DFT results

tetragonal NbRhPdCu [I4̄m2, no. 119] was studied in r²SCAN, where its worst-axis ρ_0λ equals 13.9 ×10⁻¹⁶ Ω m².

Within r2SCAN+rVV10, monoclinic Y₆InAs₂Te₃ [C2/m, no. 12] is found to have a worst-axis ρ_0λ of 44.2 ×10⁻¹⁶ Ω m².

Within r²SCAN, orthorhombic FeRhIr₄ [Pmmm, no. 47] is found to have a worst-axis ρ_0λ of 10.1 ×10⁻¹⁶ Ω m² and a transport spin polarization of 5 %.

orthorhombic Ag₂BiMnS₄ [Pmn2₁, no. 31] was studied in r²SCAN, where its worst-axis ρ_0λ equals 87.6 ×10⁻¹⁶ Ω m² and its transport spin polarization equals 100 %.

Hg3GaI [P1] was studied in r2SCAN+rVV10, where its worst-axis ρ_0λ equals 116 ×10⁻¹⁶ Ω m².

monoclinic RhPtZn [Pm, no. 6] was studied in r²SCAN, where its worst-axis ρ_0λ equals 11.8 ×10⁻¹⁶ Ω m².

rhombohedral SrAg₉Bi₂ [R3̄m, no. 166] was studied in r²SCAN, where its worst-axis ρ_0λ equals 21.9 ×10⁻¹⁶ Ω m².

orthorhombic CaLaAuSi₃ [Fmmm, no. 69] was studied in r²SCAN, where its worst-axis ρ_0λ equals 34.4 ×10⁻¹⁶ Ω m².